formula; space group; theory; unit-cell volume [Å³]; number of formula units Z
CsMg2GaSe4; I-42m, tetragonal; optB86b-vdW+U; 455.6; 2